Simulation summary

compound & space group & system & functional & remark & result \\
\hline
tetragonal CrRhSbO$_{6}$ & P4$_{2}$nm & - & HSE06 hybrid DFT & - & calculated direct band gap 1.35 eV \\
trigonal ordered Ga$_{0.5}$Al$_{0.5}$P$_{0.5}$As$_{0.5}$ & P3m1 & - & LDA (VWN) & - & electron band mass 0.09 m0 \\
YbSbI6 & C2 & - & r2SCAN+rVV10 & - & Yb 5d orbital occupancy per atom 1.9; Yb 4f orbital occupancy per atom 13.4; mean energy of the filled ytterbium 4f states measured from the Fermi level -1.38 eV; Sb 5s orbital occupancy per atom 1.9; mean energy of the filled antimony 5s states measured from the Fermi level -8.12 eV; Sb 5p orbital occupancy per atom 2.4 \\
CsLuTe3O8 & R-3 & - & r2SCAN meta-GGA & - & volume 17.2 Å³/atom \\
tetragonal La$_{2}$ZrZn & P4mm & - & r2SCAN meta-GGA & metallic, and in good metals electrons carry most of the heat & bulk modulus divided by modulus of rigidity 1.21; speed of sound (longitudinal) 3.28 km s⁻¹; shear sound velocity 2.06 km s⁻¹; average speed of sound 2.27 km s⁻¹; Debye temp. 225 K; κ$_{L}$,min 0.46 W/(m·K) \\
tetragonal Mg$_{2}$ZnO$_{3}$ & P4/mmm & H at an interstitial site (H$_{\mathrm{i}}$) & the study of a defect (r2SCAN, against HSE06's band edges) & - & defect formation energy at mid-gap under the most favorable growth conditions 1.94 eV \\
Sc4InN5 & Immm & - & DFT (PBEsol) & - & harmonic mean of the directional hole effective masses 0.465 m0; isotropic shear modulus μ (Hill approximation) 142.3 GPa; VRH-averaged elastic modulus E 346.8 GPa; Voigt-Reuss-Hill Poisson ratio ν$_{VRH}$ 0.219; longitudinal sound velocity v$_{l}$ (polycrystalline) 8.638 km s⁻¹ \\
hexagonal Sc$_{2}$Co$_{3}$Al & P6$_{3}$/mmc & - & PET-OMat-S (machine-learned potential) & - & volume 14.3 Å³/atom \\